When CoFeCrS4 [P4_122, No. 91] is calculated with DFT (r2SCAN), the formation energy per atom is -0.70 eV per atom.
We ran DFT (r2SCAN) on Ta3Sb5O16 [P1] and found that its formation energy per atom is -2.19 eV per atom.